DFT results

## DyRh3Si2 (space group P6/mmm)
DFT-r2SCAN results
Dy-5d N(EF) per eV per Dy atom: 0.25
Rh-4d N(EF) per eV per Rh atom: 0.20
Si-3p N(EF) per eV per Si atom: 0.20

## MnCo8 (space group I4/mmm)
DFT-PBEsol results
electrical resistivity along the a axis at 300 K: 8.3 μΩ cm
resistivity ρc at T = 300 K: 7.7 μΩ cm

## Ca2SnGeN4 (space group Pmn2_1)
DFT-r2SCAN results
computed Eg (direct): 1.32 eV
computed band gap including spin-orbit coupling: 1.29 eV

## orthorhombic ScSi(010)/rhombohedral Bi2Te3(0001) junction
r²SCAN+rVV10 results
remark: this method failed a lab check: work of separation
ideal work of separation: 0.99 J m-2

## Ca2NiAl4Ge2 (space group I4/mmm)
DFT-r2SCAN results
unscreened Drude plasma frequency ħω_p: 2.20 eV
lowest principal unscreened plasma frequency: 1.44 eV
lowest plasmon energy: 15.04 eV
solar absorptance of an opaque sample: 53 %
visible transmittance T_vis at a film thickness of 10 nm: 20 %
hyperbolic bandwidth: 0.00 eV

## La2TiO5 (space group Pnma), Ti on La's site, site 4c at 0.1 0.25 0.22, in the growth that favours it most
r²SCAN with HSE06 band edges results
E_f(q = 0, EF = E_VBM): 2.14 eV
E_f(q = -1, EF = E_VBM): 6.66 eV

## calcium ferrite-type strontium scandate
the study of doping limits (r²SCAN, against HSE06's band edges) results
n-type Fermi-level limit below EC: 0.14 eV
p-type doping limit above the VBM: 0.66 eV

## AgCrSe2 (space group P-3m1)
DFT-r2SCAN results
energy above the hull (EAH): 15 meV/atom
energy of cohesion: 3.42 eV atom⁻¹
density: 6.65 g/cc

## Sn2SeSO10 (space group C2), at a pressure of 3 GPa
DD-r²SCANH results
computed band-gap energy: 6.18 eV

## α-Sn (space group Fd-3m), -3% uniaxial strain along [110], other dimensions held
DFT-HSE06 results
remark: doubtful
computed band-gap energy: 0.33 eV
experimental value: unstrained Sn (α, Fd-3m): band gap 0.0 eV (0 K)

## Ti4NiCu (space group P4/mmm)
DFT-r2SCAN results
atomic volume: 14.8 Å^3/atom

## RhPSe (space group P2_13), T/K = 600
DFT-r2SCAN results
50% quantile of the κL-weighted phonon frequency distribution for a 100 nm grain size: 107 cm^-1
90% quantile of the κL-weighted phonon frequency distribution for a 100 nm grain size: 171 cm^-1

## Pr2ScRhO6 (space group P21/c)
DFT-r2SCAN results
ΔEf: -3.05 eV atom⁻¹

## MgCu2O3 (space group Pmmn), -0.5% [100] uniaxial strain
PET-OMAD-S (machine-learned potential) results
strain energy: 0.207 meV/atom
longitudinal stress in uniaxial tension (+) or compression (−): -1.306 GPa

## CaYCuSe3 (space group Cmcm), (010)-oriented surface, outermost layer Ca, subsurface 2 Se, from the bulk band edges
DFT-r2SCAN results
surface ionization potential: 3.62 eV

## TlLaBr (space group P-3m1)
r²SCAN shifted to the HSE06 gap + spin-orbit coupling results
static index of refraction (electronic only): 3.54
optical dielectric constant: 12.6
index of refraction at 589 nm: 3.60
birefringence in the long-wavelength limit: 0.441
birefringence value (Δn) at λ = 589 nm: 0.323
direct optical absorption onset E_onset at 1 μm⁻¹: 1.09 eV

## CoSn2 (space group I4/mcm)
DFT-PBEsol results
density of states within about 0.2 eV of the Fermi energy: 0.491 states/eV per atom

## SrAl2O4 (strontium monoaluminate) (space group P6_122)
DFT-r2SCAN results
me* (DOS): 0.45 m₀
effective DOS Nc (T = 300 K): 7.5e+18 cm⁻³
E_CB2 − E_CB1: 0.09 eV
hole eff. mass: 3.7 m₀
valence-band density-of-states effective mass: 4.7 m₀
effective DOS Nv (T = 300 K): 2.6e+20 cm⁻³

## HfNb3V2N6 (space group P3m1)
rMS-RPBEl results
density of states within about 0.4 eV of the Fermi energy: 0.314 states/eV per atom

## Fe5(PO4)4 (space group P-1)
r²SCAN+U, with HSE06's ε∞ results
highest optical phonon frequency for q → 0 including the nonanalytic term: 1204 cm^-1

## Li2PdBr5 (space group Cmcm)
r²SCAN+rVV10 results
Re εr at 633 nm wavelength: 2.0
ε2 at 633 nm: 7.2

## GaTiVO6 (space group P4_2nm)
a learned potential, harmonic, on a structure that the potential relaxed and DFT didn't results
wavenumber of the lowest-lying q = 0 optical phonon computed with an ML potential (negative for an unstable mode): -191 cm^-1
ML-potential frequency of the top Gamma-point phonon excluding the LO shift: 848 cm^-1
lowest cell-doubling zone-boundary phonon frequency (MLIP, imaginary modes shown as negative): -211 cm^-1
largest imaginary phonon frequency from a machine-learning potential (given as negative, 0 if none): -211 cm^-1
maximum phonon frequency (machine-learning potential): 852 cm^-1

## CrFeNi (space group I4mm)
DFT-r2SCAN results
ΔEf: 0.14 eV atom⁻¹

## CaYFe2O5 (space group P4/mmm)
DFT-r2SCAN results
ΔEf: -2.45 eV atom⁻¹

## Cu4S3 (space group R-3m)
DFT-r2SCAN results
ΔEf: -0.25 eV atom⁻¹

## La3Pt2Si3 (space group Cmcm)
DFT-r2SCAN results
plasma frequency: 2.17 eV
RMS Fermi velocity: 3.43 ×10⁵ m/s
resistivity–mean free path product (ρλ): 38.0 ×10⁻¹⁶ Ω m²
lowest free-carrier plasma energy: 1.41 eV
plasma frequency along the direction where it is highest: 2.79 eV
ρλ along the most favorable axis: 24.9 ×10⁻¹⁶ Ω m²

## Cu2SiS3 (space group Imm2)
DFT-r2SCAN results
minimum optical phonon frequency ω_min at the Γ point (imaginary modes negative): 73.40 cm^-1
lattice thermal conductivity at 300 K, averaged over x, y and z: 6.660 W/mK
mean phonon thermal conductivity κph at 300 K, excluding phonon-isotope scattering: 6.700 W/mK
experimental value: Cu2SiS3 (high-temperature allotrope, Cmc21): thermal conductivity 2.3 W/(m K) (polycrystal, 298 K)

## K4HfSe4 (space group P42/nmc)
DFT-HSE06 results
computed Eg (direct): 3.69 eV
computed band gap including spin-orbit coupling: 3.66 eV
computed minimum direct band gap with spin-orbit coupling: 3.66 eV

## half-Heusler YPdBi (space group F-43m)
DFT-r2SCAN results
F_vib including zero-point energy at 50 K: 21 meV/atom
F_vib including zero-point energy at 100 K: 15 meV/atom
F_vib including zero-point energy at 200 K: -11 meV/atom
F_vib including zero-point energy at 298 K: -48 meV/atom
F_vib including zero-point energy at 600 K: -207 meV/atom
F_vib including zero-point energy at 1000 K: -478 meV/atom

## Cu2MnSnOSe3 (space group Cm)
DFT-PBEsol results
ΔEf: -0.39 eV atom⁻¹

## C4H9N3O2 (space group P2_1/c)
r²SCAN+rVV10 results
energy above the hull (EAH): 106 meV/atom
energy of cohesion: 4.42 eV atom⁻¹
density: 1.43 g/cc

## YScSe3 (space group C2/m), Zr substituting for Sc, 2a site, fractional coordinates 0, 0, 0, growth limit where the defect forms most readily
r²SCAN+rVV10 with HSE06 band edges results
E_f(q = +1, EF = E_VBM): -1.01 eV
E_f(q = 0, EF = E_VBM): 0.24 eV
E_f(q = -1, EF = E_VBM): 1.89 eV
E_f(q = -2, EF = E_VBM): 3.98 eV